DFT results

AgB3O5 (No. 33) by r²SCAN → dimensionless Fröhlich coupling strength for electrons 2.73, polaron binding energy E_pol (electron) 183 meV, polaron effective mass m*p (electron) 1.6 m_e, Fröhlich coupling constant α for holes 11.5, effective LO phonon energy ħω_LO 64 meV
LaYGa2O6 (No. 26) by r²SCAN → dimensionless Fröhlich coupling strength for electrons 1.84, polaron binding energy E_pol (electron) 132 meV, polaron effective mass m*p (electron) 0.72 m_e, Fröhlich coupling constant α for holes 4.33, binding energy E_pol of a hole polaron 324 meV, polaronic hole mass 8.3 m_e
Mg2Ta2O7 (No. 2) by r²SCAN → dimensionless Fröhlich coupling strength for electrons 3.82, polaron binding energy E_pol (electron) 304 meV, polaron effective mass m*p (electron) 4.6 m_e, Fröhlich coupling constant α for holes 4.83, binding energy E_pol of a hole polaron 395 meV, effective LO phonon energy ħω_LO 76 meV
BiOSe (No. 139) by r²SCAN → dimensionless Fröhlich coupling strength for electrons 0.928, polaron binding energy E_pol (electron) 28 meV, polaron effective mass m*p (electron) 0.34 m_e, effective LO phonon energy ħω_LO 30 meV